Computed values

DFT-r2SCAN gives CaNi2Zn10 [Fmmm] a volume of 14.6 Å³/atom.

GFN1-xTB (tight binding) predicts that TiMoS<sub>2</sub>Se<sub>2</sub> [P3m1] (-1.5% uniaxial strain along [11-20]) (remark: doubtful: it relaxed to a cell whose proportions differ from the given one's by over 8%) has a volume of 18.4 Å³/atom.

LAK gives cubic TiAl<sub>3</sub> a volume of 15.6 Å³/atom.

PET-OMAD-S (machine-learned potential) gives Hg<sub>4</sub>SrAs<sub>2</sub> [R-3m] a volume of 24.1 Å³/atom.